| formula | space group | theory | average net Bader charge per U atom [e] | average net Bader charge per Se atom [e] | average net Bader charge per S atom [e] |
|---|---|---|---|---|---|
| U2Se3S | C2/m | r2SCAN+rVV10 | 2.02 | -0.97 | -1.12 |